Ag2Zn3F8 (C2/m), S on F's site, site 4i at 0.1 0 0.67 by HSE06 (remark: further charges may be stable) → charge-state transition level (0/-) referenced to the VBM 1.48 eV, charge-state transition level (0/-) under the CBM 2.11 eV
BaSn2F6 (C2/c) by r2SCAN shifted to the HSE06 gap → direct optical absorption onset E_onset at 1 μm⁻¹ 5.05 eV, computed offset of the absorption onset above the band gap 0.14 eV, direct optical absorption onset E_onset at 10 μm⁻¹ 5.15 eV, direct optical absorption coefficient α at λ = 589 nm 0.00 per μm, ideal solar cell efficiency for a 0.5 μm thick absorber with direct absorption only 0.0 %
CsZnAs3O6 (R3) by MACE-MPA-0 (machine-learned potential) → minimum optical phonon frequency ω_min at the Γ point (imaginary modes negative) 36.25 cm⁻¹
Au2BaF12 (P-4m2), conduction-band electrons by HSE06 + SOC → maximum S²σ/τ at room temperature 14 ×10¹⁰ W/(m K² s), maximum S²σ/τ at 600 K 22 ×10¹⁰ W/(m K² s), maximum S²σ/τ at 900 K 24 ×10¹⁰ W/(m K² s)